{"compound": "Cd3S2Se", "space_group": "Pmn21", "method": "PBEsol", "unit-cell volume [Å³]": 309.3, "number of atoms in the cell": 12}
{"compound": "NiSnCl6 (nickel hexachlorostannate)", "space_group": "R-3", "method": "SevenNet-0 (machine-learned potential)", "unit cell volume (hexagonal axes, 24 atoms) [Å³]": 575.0}
{"compound": "ZrSi2 (zirconium disilicide)", "space_group": "P6222", "method": "r2SCAN", "volume of the unit cell [Å³]": 149.6, "number of atoms in the cell": 9, "volume per atom [Å³]": 16.62}
{"compound": "Y2Zn15Ga2", "space_group": "R-3m", "method": "r2SCAN", "unit-cell volume (hexagonal axes) [Å³]": 892.6, "number of atoms in the cell": 57}
{"compound": "Hf5ZrFeSn2", "space_group": "Amm2", "method": "r2SCAN", "volume of the unit cell (Z = 2) [Å³]": 372.9}
{"compound": "ordered CdGeP1.5Sb0.5", "space_group": "C2", "method": "PBEsol", "volume of the conventional unit cell [Å³]": 385.2, "number of atoms in the cell": 16}
{"compound": "MoPt2-type VPt2", "space_group": "Immm", "method": "r2SCAN", "cell volume V [Å³]": 87.30, "number of atoms in the cell": 6}
{"compound": "LiCu2PSe4", "space_group": "I-42m", "method": "r2SCAN+D4+SOC", "volume of the conventional unit cell (16 atoms) [Å³]": 334.7}